Simulation summary

Formula & Space group & Functional & Width of the hyperbolic range of photon energy [eV] & Chroma C* & Lightness L* & Redness a* & Yellowness b* & Least plasma energy over polarisations [eV] \\
\hline
Rb4Au7Tl2 & R-3m & r²SCAN & 0.00 & 9 & 79 & -7 & 6 & 2.14 \\